We ran AMSET without the carriers' screening of phonons (r2SCAN's bands fitted to HSE06's, with spin-orbit coupling) on Cd3Te2Se (Cc) and found that its ratio of POP to total scattering rate for holes in the pristine crystal at T = 600 K is 94 %, its thermoelectric power factor (PF) anisotropy ratio, best/worst axis, with hole doping optimized for the best axis (AMSET, T = 600 K) is 1.1, its p-type PF_max (AMSET, best axis, 600 K) is 10.4 μW/(cm K²), its electrical conductivity σ computed with AMSET for 10¹⁹ cm⁻³ hole doping at 600 K is 25 S/cm and its μ_h (p = 10¹⁹ cm⁻³, 600 K, AMSET) is 16 cm2/V·s.